| Crystal | Symmetry | Theory | Bulk elastic modulus [GPa] |
|---|---|---|---|
| TiOsTe | F-43m | PET-OMAD-S (machine-learned potential) | 185 |
| Ba2GaRuO6 (barium gallium ruthenium oxide) | Fm-3m, cubic | r2SCAN meta-GGA | 168 |